DFT results

[DFT-PBEsol] In4GaAs4Sb in I-4m2, -0.75% biaxial strain in the (001) plane (remark: without LO-TO splitting): maximum zone-center phonon frequency (no LO-TO splitting) = 237 cm-1
[DFT-r2SCAN] RuCsP4O12 in P2_1: m(Ru) = 0.63 μB
[GAM] TaWMoP3 in R3, Ti substituting for Ta, 1 in 4: DOS within ~0.4 eV of EF = 0.424 states/eV per atom
[DFT-r2SCAN] Mn8Ta3Sc in Cm: G = 94.3 GPa, Young's modulus E = 212 GPa, Poisson ratio = 0.12, density = 9.66 g/cc, incompressibility K = 93.9 GPa, universal anisotropy = 0.05
[r2SCAN+U] ZnFeTiP3O12 in R3c: zinc electric field gradient (Vzz) = -2.29 ×10²¹ V/m², electric field gradient asymmetry η at the zinc nucleus = 0.00, size of the Zn NMR quadrupolar coupling CQ = 6.75 MHz, max. NQR freq. (Zn) = 2.03 MHz, iron electric field gradient (Vzz) = 1.60 ×10²¹ V/m², electric field gradient asymmetry η at the iron nucleus = 0.00
[DFT-r2SCAN] MgGeN2 in I-42d: centroid of the Mg-projected phonon DOS = 338 cm-1, centroid of the Ge-projected phonon DOS = 279 cm-1, centroid of the N-projected phonon DOS = 582 cm-1
[DFT-r2SCAN] AgInSiSe4 in I-4: enthalpy of formation = -0.5 eV/atom
[MACE-MPA-0 (machine-learned potential)] NaAgCdSnS4 in I-4: volume = 26 Å³ per atom
[DFT (LDA)] AlB3As4 in R3m, at 4 GPa: volume = 15 Å³ per atom
[r2SCAN+rVV10] C26H24N2O10S2Zn in P-1: minimum H–O interatomic distance = 1.06 Å, minimum H–C interatomic distance = 1.08 Å, minimum C–O interatomic distance = 1.22 Å, minimum N–C interatomic distance = 1.33 Å, C–C nearest-neighbor distance = 1.37 Å, minimum O–S interatomic distance = 1.52 Å
[DFT-r2SCAN] LaSO4Cl in P2_1/c, temp. 300 K: volumetric heat capacity at constant volume = 1.88 MJ/(m³ K)
[DFT-r2SCAN] amorphous Zr78Nb22 (remark: a learned potential made the glass): DC electrical resistivity at room temperature in the Kubo–Greenwood formalism = 140 μΩ cm